* AgLa₅Te₄ (space group Immm): r²SCAN+rVV10 E above hull 31 meV per atom, atomisation energy per atom 4.92 eV/atom, total density of states (TDOS) at EF 0.64 per eV per atom, bare linear specific-heat coefficient γb 15.0 mJ/(mol K²), ρ 6.56 g/cm3, formation energy with SOC -1.487 eV/atom
* Ba3YMnS6 (space group R-3c): r²SCAN+rVV10 E above hull 0.0 meV per atom, atomisation energy per atom 5.15 eV/atom, total density of states (TDOS) at EF 0.32 per eV per atom, bare linear specific-heat coefficient γb 8.2 mJ/(mol K²), ρ 4.43 g/cm3
* SrCoAs2 (space group Cmcm): DFT-r2SCAN E above hull 68 meV per atom, atomisation energy per atom 3.75 eV/atom, total density of states (TDOS) at EF 0.40 per eV per atom, bare linear specific-heat coefficient γb 3.80 mJ/(mol K²), ρ 6.19 g/cm3
* Sc3Ag4Sn4 (space group Immm): DFT-r2SCAN E above hull 76 meV per atom, atomisation energy per atom 3.66 eV/atom, total density of states (TDOS) at EF 0.26 per eV per atom, bare linear specific-heat coefficient γb 6.8 mJ/(mol K²), ρ 7.24 g/cm3, formation energy with SOC -0.333 eV/atom
* Mn₅Ta₄Zr (space group P4/mmm): DFT-r2SCAN E above hull 60 meV per atom, atomisation energy per atom 5.44 eV/atom, total density of states (TDOS) at EF 0.36 per eV per atom, bare linear specific-heat coefficient γb 8.5 mJ/(mol K²), ρ 12.52 g/cm3, formation energy with SOC -0.082 eV/atom
* Bi₂AlAu₃ (space group Pm): DFT-r2SCAN E above hull 86 meV per atom, atomisation energy per atom 3.15 eV/atom, total density of states (TDOS) at EF 0.35 per eV per atom, bare linear specific-heat coefficient γb 4.92 mJ/(mol K²), ρ 12.99 g/cm3, formation energy with SOC -0.065 eV/atom
* Rh₂Y₃Ge₇ (space group Cmmm): DFT-r2SCAN E above hull 70 meV per atom, atomisation energy per atom 4.91 eV/atom, total density of states (TDOS) at EF 0.45 per eV per atom, bare linear specific-heat coefficient γb 12.8 mJ/(mol K²), ρ 7.02 g/cm3
* PdLaGe₂ (space group Cmcm): DFT-r2SCAN E above hull 0.0 meV per atom, atomisation energy per atom 4.83 eV/atom, total density of states (TDOS) at EF 0.33 per eV per atom, bare linear specific-heat coefficient γb 3.16 mJ/(mol K²), ρ 7.66 g/cm3